| crystal | space group | case | method | result |
|---|---|---|---|---|
| B1 Mg3 N3 | P4/mmm, #123 | +2% uniaxial strain parallel to [001] | DFT (r2SCAN) | lowest optical phonon at the zone centre (negative if imaginary) 153.4 cm⁻¹ |
| Cs2 Sn1 Sr1 Te4 | I-42m, #121 | - | DFT (r2SCAN) | lowest optical phonon at the zone centre (negative if imaginary) 42.63 cm⁻¹ |
| In2 La1 O6 Sc1 | R-3, #148 | cell parameters taken from LaAlIn2O6 | optPBE-vdW | lowest optical phonon at the zone centre (negative if imaginary) 108.6 cm⁻¹ |
| As4 Ca1 Mg5 | P-3m1, #164 | - | DFT-PBEsol | lowest optical phonon at the zone centre (negative if imaginary) 64.24 cm⁻¹ |
| 2H-GaAs | - | +1.5% isotropic strain within the (11-20) plane | DFT (r2SCAN) | lowest optical phonon at the zone centre (negative if imaginary) 62.45 cm⁻¹ |
| Au1 Na1 Se2 Sr1 | P2/c, #13 | - | DFT (r2SCAN) | lowest optical phonon at the zone centre (negative if imaginary) 43.13 cm⁻¹; mean electronic relative permittivity 5.130; long-wavelength refractive index (mean over directions) 2.265 |
| TiIrAl | P-62m | - | MACE-MPA-0 (machine-learned potential) | lowest optical phonon at the zone centre (negative if imaginary) 61.78 cm⁻¹ |
| Ti4Pd | I4/mmm | - | DFT-PBEsol | lowest optical phonon at the zone centre (negative if imaginary) 126.9 cm⁻¹ |